When Al on Si's site next to Mg on Si's site in β-Si3N4 (P63/m) is calculated with HSE06 (remark: shallow levels aren't counted), the lowest stable net charge is -3 e. When the Si-Mg pair (SiC–MgSi) in 4H-carborundum is calculated with HSE06 (remark: shallow levels aren't counted), the lowest stable net charge is -2 e. When the N-S pair (N_i–S_N) in w-aluminium nitride is calculated with HSE06 (remark: the host may rearrange around S_N–N_i(-2); shallow levels aren't counted), the lowest stable net charge is -2 e. We ran HSE06 on the O-O pair (O_i–O_i) in quartz (silicon(IV) oxide) (P3221, No. 154) (remark: O_i–O_i(-3) is lower with its parts further apart; O_i–O_i(-3) may not be converged; shallow levels aren't counted) and found that its lowest stable net charge is -3 e.